La3SbI3 in I4132 was studied in r2SCAN+rVV10, where its real part of the dielectric function at 633 nm equals 1.8 and its imaginary relative permittivity (2nk) at 633 nm equals 3.4. Al4Pt13La6 in Im-3m was studied in DFT-r2SCAN, where its real part of the dielectric function at 633 nm equals -4.4 and its imaginary relative permittivity (2nk) at 633 nm equals 19. Within DFT-r2SCAN, Rh9YLa2 in R-3m is found to have a real part of the dielectric function at 633 nm of -8.0 and an imaginary relative permittivity (2nk) at 633 nm of 29. Within DFT-r2SCAN, AlPt3Hf in C2/m is found to have a real part of the dielectric function at 633 nm of 2.2 and an imaginary relative permittivity (2nk) at 633 nm of 20. Within DFT-r2SCAN, Pt12Hf3Sc in P4/mmm is found to have a real part of the dielectric function at 633 nm of 17 and an imaginary relative permittivity (2nk) at 633 nm of 40. AuAg4Y5 in P4/mmm was studied in DFT-r2SCAN, where its real part of the dielectric function at 633 nm equals -3.8 and its imaginary relative permittivity (2nk) at 633 nm equals 6.0. Ca2Au9Ga3 in C222 was studied in DFT-r2SCAN, where its real part of the dielectric function at 633 nm equals -15 and its imaginary relative permittivity (2nk) at 633 nm equals 16. Te2Se in P-3m1 was studied in r2SCAN+rVV10, where its real part of the dielectric function at 633 nm equals -40 and its imaginary relative permittivity (2nk) at 633 nm equals 7.3. Within DFT-r2SCAN, SnCuAg2S4 in I-4 is found to have a real part of the dielectric function at 633 nm of 5.8 and an imaginary relative permittivity (2nk) at 633 nm of 0.89. Within DFT-r2SCAN, Ba2PdCu3Sb4 in P-4m2 is found to have a real part of the dielectric function at 633 nm of 2.0 and an imaginary relative permittivity (2nk) at 633 nm of 6.4. Within DFT-r2SCAN, CuIr4La2Ge3 in P-4m2 is found to have a real part of the dielectric function at 633 nm of 0.29 and an imaginary relative permittivity (2nk) at 633 nm of 21. FeP3 in Im-3 was studied in DFT-r2SCAN, where its real part of the dielectric function at 633 nm equals 16 and its imaginary relative permittivity (2nk) at 633 nm equals 6.6. SrRh2Sb2 in C2/m was studied in DFT-r2SCAN, where its real part of the dielectric function at 633 nm equals 1.2 and its imaginary relative permittivity (2nk) at 633 nm equals 16. ScPd7Ge2 in I4/mmm was studied in DFT-r2SCAN, where its real part of the dielectric function at 633 nm equals 2.8 and its imaginary relative permittivity (2nk) at 633 nm equals 26. Within DFT-r2SCAN, Zr4NiP in P4/mcc is found to have a real part of the dielectric function at 633 nm of -1.3 and an imaginary relative permittivity (2nk) at 633 nm of 23. Within DFT-r2SCAN, Tl2O3 in R-3c is found to have a real part of the dielectric function at 633 nm of 6.1 and an imaginary relative permittivity (2nk) at 633 nm of 3.0. RhPrGe3 in I4mm was studied in DFT-r2SCAN, where its real part of the dielectric function at 633 nm equals -2.1 and its imaginary relative permittivity (2nk) at 633 nm equals 27. Rh3Ni in Pmmm was studied in DFT-r2SCAN, where its real part of the dielectric function at 633 nm equals -33 and its imaginary relative permittivity (2nk) at 633 nm equals 32. Within DFT-r2SCAN, SnRh3CaSi in P-6m2 is found to have a real part of the dielectric function at 633 nm of -6.2 and an imaginary relative permittivity (2nk) at 633 nm of 18. Mg3WRh4 in I4/mmm was studied in DFT-r2SCAN, where its real part of the dielectric function at 633 nm equals 3.1 and its imaginary relative permittivity (2nk) at 633 nm equals 24. Zr6ON in R32 was studied in DFT-r2SCAN, where its real part of the dielectric function at 633 nm equals 2.3 and its imaginary relative permittivity (2nk) at 633 nm equals 21. CdPt2Sr2 in Immm was studied in DFT-r2SCAN, where its real part of the dielectric function at 633 nm equals -0.62 and its imaginary relative permittivity (2nk) at 633 nm equals 10. Within DFT-r2SCAN, ordered LaMg0.5Zn1.5Ge2 in P-4m2 is found to have a real part of the dielectric function at 633 nm of 5.3 and an imaginary relative permittivity (2nk) at 633 nm of 25. AgPt2Ca4 in R-3m was studied in DFT-r2SCAN, where its real part of the dielectric function at 633 nm equals -6.5 and its imaginary relative permittivity (2nk) at 633 nm equals 18.